[DFT-r2SCAN] monoclinic Sr2YScCu4Zn4 (#12) (remark: doubtful: the result may have an error that comes from the set-up or the analysis): average distance from the Cu site to its first coordination shell = 2.662 Å